{"formula": "F-43m CdSe(110) on P-3m1 MgCl2(0001)", "xc": "r2SCAN+rVV10 with HSE06 band edges", "hole barrier from CdSe into MgCl₂ [eV]": 2.85, "electron barrier from MgCl₂ into CdSe [eV]": -2.76}
{"formula": "AlGaN₂ (100) [wurtzite (11-20)] on a SrMg₂As₂ (0001) substrate", "xc": "r2SCAN+rVV10 with HSE06 band edges", "hole barrier from AlGaN₂ into SrMg₂As₂ [eV]": -1.69, "electron barrier from SrMg₂As₂ into AlGaN₂ [eV]": 0.84}
{"formula": "P21/m Zn3Mo2O9(001) on C2/c LuNbO4(010)", "xc": "r2SCAN+rVV10 with HSE06 band edges", "hole barrier from Zn₃Mo₂O₉ into LuNbO₄ [eV]": 0.72, "electron barrier from LuNbO₄ into Zn₃Mo₂O₉ [eV]": -0.08}
{"formula": "GaSb (110) on a t-ZrO₂ (100) substrate", "xc": "r2SCAN+rVV10 with HSE06 band edges", "hole barrier from GaSb into ZrO₂ [eV]": 3.88, "electron barrier from ZrO₂ into GaSb [eV]": -1.20}